potassium cyanide [I4mm] by r²SCAN → magnetic moment 0.00 μB/formula unit
Sc3O3(OH)2F [Pmn2_1] by r²SCAN → magnetic moment 0.00 μB/formula unit
nickel sulfate [Cmcm] by HSEsol (remark: in its own antiferromagnetic order) → total magnetic moment 0.00 μB per formula unit
Ni2CuZn2Si [P4/mmm] by GGA-PBEsol → total spin moment 0.00 μB/formula unit